Calculated properties

We ran DFT-PBEsol on HfPt8 (#12) and found that its lattice parameter a is 9.254 Å, its b-axis length is 8.387 Å, its lattice parameter c is 3.943 Å, its density ρ is 20.85 g cm⁻³, its avg. NN distance rNN is 2.773 Å and its average distance d_avg from Hf to the 12 nearest atoms is 2.778 Å.
When NaAuBaTeSe (#3) (uniaxial strain ∥ [010]: -1.6%) is calculated with DFT-r2SCAN, the lattice parameter a is 7.755 Å, the b-axis length is 5.098 Å, the lattice parameter c is 8.650 Å, the density ρ is 5.689 g cm⁻³, the avg. NN distance rNN is 2.754 Å and the shortest bond length from Na to its first coordination sphere is 3.021 Å.
As measured, Zr3Al (Pm-3m) has a = 4.37 Å (L1_2). When Zr3Al (#221) is calculated with PBE0, the lattice parameter a is 4.366 Å.
When Al(Ga) in Ir7Ga (#225) (1 out of 4) is calculated with DFT-r2SCAN, the lattice parameter a is 7.679 Å, the ⟨dNN⟩ (dopant site, 12-fold coordination) is 2.707 Å and the relative change in mean atomic volume is -0.135 %.